| crystal | symmetry | method | result |
|---|---|---|---|
| O4 Ra1 Sc2 | Pnma, no. 62 | r²SCAN | cell volume (Z = 4) 389.5 Å³ |
| Ge1 Si7 | R3m, no. 160 | r²SCAN | cell volume (hexagonal axes) 490.8 Å³; number of formula units Z 3 |
| Ta2CuAl | I4/mmm | LDA | cell volume (Z = 2) 120.2 Å³ |
| O1 S2 Yb2 | P2_1/c, no. 14 | PBEsol | cell volume 353.4 Å³; number of formula units Z 4 |